Calculated properties

In6GaBi (P4/mmm) / hybrid DFT (HSE06) / calculated band gap: 0.00 eV
SnGa<sub>14</sub>Mg (Amm2) / DFT (r2SCAN) / N(E<sub>F</sub>) including spin-orbit coupling: 0.38 per eV per atom
BiGa<sub>4</sub>As<sub>3</sub> (Amm2) / r2SCAN+rVV10 / Im ε<sub>inter</sub> at ħω = 3 eV: 12 / Im ε<sub>inter</sub> at ħω = 5 eV: 12
AlZnON (Pmc2<sub>1</sub>) / hybrid DFT (HSE06) / calculated band gap: 3.44 eV